Computed values

HISS predicts that monoclinic K$_2$TlGaSe$_6$ (Cm) has a cell volume V (20 atoms) of 604.3 Å³.